Within r2SCAN+rVV10, amorphous Sb56Se44 (remark: a learned potential made the glass) is found to have a harmonic lattice specific heat C_V at 500 K of 0.240 J/g·K and a harmonic lattice specific heat C_V at 600 K of 0.240 J/g·K.
Within r2SCAN, Ca₀.₄Zr₀.₄Cu₀.₂ metallic glass (remark: a learned potential made the glass; the alloy has partly unmixed) is found to have a harmonic lattice specific heat C_V at 500 K of 0.378 J/g·K and a harmonic lattice specific heat C_V at 600 K of 0.379 J/g·K.